{"formula": "cubic ErAuPb", "sg": "F-43m", "xc": "r2SCAN", "partial DOS of Er 5d states at EF per eV and Er atom": 0.076, "partial DOS of Au 5d states at EF per eV and Au atom": 0.007, "partial DOS of Pb 6s states at EF per eV and Pb atom": 0.00, "partial DOS of Pb 6p states at EF per eV and Pb atom": 0.024}
{"formula": "tetragonal NiIr2Zn4", "sg": "I4/mmm", "xc": "r2SCAN", "electric field gradient (EFG) Vzz at nickel nuclei [×10²¹ V/m²]": -2.06, "ηQ(Ni)": 0.00, "absolute value of the nuclear quadrupole coupling constant of nickel [MHz]": 8.08, "position of the highest-frequency peak in the nickel NQR spectrum [MHz]": 4.04, "electric field gradient (EFG) Vzz at zinc nuclei [×10²¹ V/m²]": 9.33, "ηQ(Zn)": 0.46}
{"formula": "NiPd3Ga2", "sg": "Ibam", "xc": "r2SCAN", "partial DOS of Ni 3d states at EF per eV and Ni atom": 0.75, "partial DOS of Pd 4d states at EF per eV and Pd atom": 0.26, "partial DOS of Ga 4s states at EF per eV and Ga atom": 0.12, "partial DOS of Ga 4p states at EF per eV and Ga atom": 0.30}
{"formula": "monoclinic Ge2S3", "sg": "C2/m", "xc": "r2SCAN+rVV10", "bulk modulus B [GPa]": 12}
{"formula": "SrY2O4", "sg": "Pnma", "case": "Pr on Y's site, site 4c at 0.08 0.25 0.39, in the growth that favours it most", "xc": "r2SCAN with HSE06 band edges", "E_form at the VBM (q = 0) [eV]": 0.13, "E_form at the VBM (q = -1) [eV]": 5.66, "E_form at the VBM (q = -2) [eV]": 11.34}
{"formula": "monoclinic La3Au2Zn4", "sg": "C2/m", "xc": "r2SCAN", "unscreened intraband plasma energy [eV]": 3.99, "minimum Drude plasma frequency over polarization directions [eV]": 3.66, "lowest plasmon energy ħω_pl [eV]": 12.29, "plasmonic FOM (−Re ε/Im ε) at 633 nm": 0.79, "total solar absorptance of an opaque surface [%]": 33, "daylight transmission at 10 nm thickness [%]": 36}
{"formula": "Rb4CdP2", "sg": "R-3m", "xc": "r2SCAN", "conduction-band effective mass [mₑ]": 0.28}
{"formula": "Sr12Zn2Co6O25", "sg": "C2/m", "xc": "r2SCAN+U", "ΔEf [eV atom⁻¹]": -2.25}